Al$_2$InBSb$_4$ in P3m1 by MACE-MPA-0 (machine-learned potential) => conventional cell volume 228.0 Å³, number of formula units Z 1
SnMgPb$_3$Te$_5$ in R3m by r2SCAN+SOC => conventional cell volume (hexagonal axes, Z = 3) 977.5 Å³
RhMgP in P$\bar{6}$2m by r2SCAN => conventional cell volume (Z = 3) 130.9 Å³
InSrLi$_7$ in Amm2 by r2SCAN => conventional cell volume 438.8 Å³, number of atoms in the cell 18
PdPtFe$_6$ in Fm$\bar{3}$m by MACE-MPA-0 (machine-learned potential) => conventional cell volume 417.1 Å³, number of atoms in the cell 32
AlPtHfLi in F$\bar{4}$3m by HSE06 => conventional cell volume 246.4 Å³, number of atoms in the cell 16
Al$_2$BaO$_4$ in Ama2 by MACE-MPA-0 (machine-learned potential) => conventional cell volume (Z = 4) 432.7 Å³
PbSi5 in C2/m by MACE-MPA-0 (machine-learned potential) => conventional cell volume 559.9 Å³, number of formula units Z 4
Rh in R-3m by LDA => conventional cell volume (hexagonal axes, 9 atoms) 119.8 Å³, volume per atom 13.31 Å³
β-V$_2$O$_5$ in P2$_1$/m by r2SCAN+rVV10 => conventional cell volume (Z = 2) 153.7 Å³, volume per atom 10.98 Å³
AlIn$_5$Sb$_5$As in P3m1 by rVV10 => conventional cell volume 417.3 Å³, number of formula units Z 1, volume per atom 34.78 Å³
Ni$_6$FePt in Fm$\bar{3}$m by PET-OMat-S (machine-learned potential) => conventional cell volume (32 atoms) 371.7 Å³, volume per atom 11.62 Å³
2H-GaAgO$_2$ in P6$_3$/mmc by OFR2 => conventional cell volume 95.42 Å³, number of atoms in the cell 8
Ga$_4$AsP$_3$ in P$\bar{4}$3m by PBEsol => conventional cell volume 165.5 Å³, number of formula units Z 1
NiSn in P63/mmc by BEEF-vdW => conventional cell volume (4 atoms) 71.65 Å³
CsKH2 in R3m by SCAN => conventional cell volume (hexagonal axes) 317.5 Å³, number of formula units Z 3
Ba-I by r2SCANh => conventional cell volume (2 atoms) 133.2 Å³, volume per atom 66.60 Å³
O3-CrKS$_2$ by r2SCAN+rVV10 => conventional cell volume (hexagonal axes) 241.3 Å³, number of atoms in the cell 12
Pt$_3$Pd$_3$Cr$_2$ in Fmmm by MACE-MPA-0 (machine-learned potential) => conventional cell volume 482.4 Å³, number of formula units Z 4
VCsF$_5$ in C2/c by r2SCAN+U => conventional cell volume (Z = 4) 525.3 Å³
HfPbF$_7$ in P1 by r2SCAN => conventional cell volume 273.8 Å³, number of formula units Z 2
WVB$_2$ in Amm2 by r2SCAN => conventional cell volume 77.28 Å³, number of formula units Z 2, volume per atom 9.660 Å³
Cs$_2$TcP$_2$O$_8$ in P$\bar{3}$ by r2SCAN => conventional cell volume (13 atoms) 224.1 Å³, volume per atom 17.24 Å³
Sc$_3$Ag$_6$LaKSbO$_{12}$ in P312 by r2SCAN => conventional cell volume 370.6 Å³, number of atoms in the cell 24, volume per atom 15.44 Å³